## Sn<sub>3</sub>SiO<sub>8</sub> [#156]
PBEsol results
unit cell volume: 304.1 Å³
number of formula units Z: 1

## ZnGa4As4S [R3m]
HSE06 results
unit cell volume (hexagonal axes, Z = 3): 673.1 Å³

## Ti3WRh2 [P4/mmm]
r2SCAN results
unit cell volume: 90.66 Å³
number of formula units Z: 1

## PrRu₄P₁₂ [#204]
LDA results
unit cell volume: 509.3 Å³
number of atoms in the cell: 34

## thallium hexachlorostannate [#139]
PBEsol results
unit cell volume (Z = 2): 482.0 Å³

## δ-gallium monoselenide
r2SCAN+D3(BJ) results
unit cell volume: 391.5 Å³
number of formula units Z: 8

## Hg<sub>2</sub>PoTe [#122]
r2SCAN+rVV10 results
unit cell volume (Z = 4): 581.3 Å³

## InAl<sub>6</sub>N<sub>7</sub> [#160]
SevenNet-0+D3(BJ) (machine-learned potential) results
unit cell volume (hexagonal axes, 42 atoms): 468.4 Å³
volume per atom: 11.15 Å³

## Li2FeP2Te6 [P312]
PBEsol results
unit cell volume (Z = 1): 276.6 Å³

## CoV<sub>2</sub>Se<sub>4</sub> [#12]
PBEsol results
unit cell volume: 224.0 Å³
number of formula units Z: 2

## Hf3NbN4 [Pmmm]
MACE-MPA-0 (machine-learned potential) results
unit cell volume: 92.45 Å³
number of formula units Z: 1

## Gd2MoO5 [C2/m]
r2SCAN results
unit cell volume: 438.1 Å³
number of formula units Z: 4